Computed values

According to r2SCAN+rVV10, ZnInGaSe3S in P1 has a S_vib at 50 K of 35.0 J/(mol K), a S_vib at 100 K of 92.4 J/(mol K), a S_vib at 200 K of 184.8 J/(mol K), a S_vib at 298 K of 247.8 J/(mol K), a S_vib at 600 K of 366.1 J/(mol K) and a S_vib at 1000 K of 454.3 J/(mol K).
At the r2SCAN level, EuAl2S4 in Cccm shows a S_vib at 50 K of 21.0 J/(mol K), a S_vib at 100 K of 62.3 J/(mol K), a S_vib at 200 K of 136.5 J/(mol K), a S_vib at 298 K of 193.2 J/(mol K), a S_vib at 600 K of 305.9 J/(mol K) and a S_vib at 1000 K of 392.7 J/(mol K).
At the r2SCAN+rVV10 level, germanium ditelluride (GeTe2) in I-42d, no. 122 shows a S_vib at 50 K of 31.2 J/(mol K), a S_vib at 100 K of 63.9 J/(mol K), a S_vib at 200 K of 108.0 J/(mol K), a S_vib at 298 K of 135.9 J/(mol K), a S_vib at 600 K of 187.2 J/(mol K) and a S_vib at 1000 K of 225.3 J/(mol K).
According to r2SCAN, Li2EuGeS4 in I-42m has a S_vib at 50 K of 22.4 J/(mol K), a S_vib at 100 K of 70.4 J/(mol K), a S_vib at 200 K of 158.4 J/(mol K), a S_vib at 298 K of 225.6 J/(mol K), a S_vib at 600 K of 356.0 J/(mol K) and a S_vib at 1000 K of 455.2 J/(mol K).